Simulation summary

With DFT (r2SCAN), we obtain for Sc4Ni2GaGe4 (space group C2/m) an abs(CQ) for Ga of 16.3 MHz and a Ga NQR frequency ν_NQR (highest line) of 8.67 MHz.
Calculations on C₁₀H₁₀CuN₂O₆P₂ (space group P1̄, no. 2) with r2SCAN+rVV10 yield a hole effective mass at 9° from the a axis of 11 m_e and a hole effective mass at 10° from [011̄] of 14 m_e.
With DFT (r2SCAN), we obtain for Ca₆Au₃Zn (space group P2₁/m, no. 11) a calculated VBM–CBM gap of 0.0 eV.
Calculations on La2NTe (space group Cccm) with r2SCAN+rVV10 yield a shear modulus of 28.0 GPa, a tensile modulus of 70.3 GPa, a Poisson's ratio of 0.25, a density ρ of 6.14 g/cm3, a bulk modulus B of 46.9 GPa and an elastic anisotropy index Aᵁ of 0.49.